Calculated properties

Crystal	Space group	Functional	Result
SnC	P6₃mc, no. 186	PBEsol	conventional cell volume (Z = 6) 191.2 Å³
Li₃Rh₄Ga	Im3̄m, no. 229	r2SCAN	unit cell volume 199.7 Å³; number of atoms in the cell 16
Pb₄SnTeS₄	R3m, no. 160	r2SCAN	unit cell volume (hexagonal axes) 831.0 Å³; number of atoms in the cell 30; volume per atom 27.70 Å³
half-Heusler HfPtPb	-	PBEsol	unit cell volume (Z = 4) 261.2 Å³; volume per atom 21.76 Å³
MnRhBe₂	Fm3̄m, no. 225	r2SCAN	volume of the conventional unit cell (16 atoms) 168.8 Å³; volume per atom 10.55 Å³
Cr₃NiBi₄	P3̄m1, no. 164	PBEsol	conventional cell volume 170.4 Å³; number of atoms in the cell 8
C₅H₇Cl₂N₅O	Pnma, no. 62	r2SCAN+rVV10	cell volume (Z = 4) 851.2 Å³
FeTe	P6₃/mmc, no. 194	SevenNet-l3i5 (machine-learned potential)	unit-cell volume 73.91 Å³; number of atoms in the cell 4; volume per atom 18.48 Å³
wurtzite-derived Zn₂PN₃	-	PET-MAD-S 1.6+D3(BJ) (machine-learned potential)	volume of the conventional unit cell (24 atoms) 247.7 Å³; volume per atom 10.32 Å³
Sr₂TiS₈O₂₈	P2₁/c, no. 14	r2SCAN	unit-cell volume 1138 Å³; number of atoms in the cell 78
SnGe	Pmma, no. 51	PBE+D3(BJ)	cell volume V 117.0 Å³; number of formula units Z 2; volume per atom 29.26 Å³
LaScN₂	P4/mmm, no. 123	MACE-MPA-0 (machine-learned potential)	unit cell volume 62.06 Å³; number of atoms in the cell 4
dolerophanite (Cu₂O(SO₄))	-	rev-vdW-DF2	unit cell volume 386.9 Å³; number of formula units Z 4; volume per atom 12.09 Å³
corundum-type In₂O₃	R3̄c, no. 167	PBEsol	conventional cell volume (hexagonal axes, Z = 6) 383.7 Å³
Ca₂TaO₄	I4/mmm, no. 139	r2SCAN	conventional cell volume 188.4 Å³; number of atoms in the cell 14; volume per atom 13.46 Å³
ScFeNiSi₂	I4̄m2, no. 119	r2SCAN	unit cell volume 139.3 Å³; number of formula units Z 2; volume per atom 13.93 Å³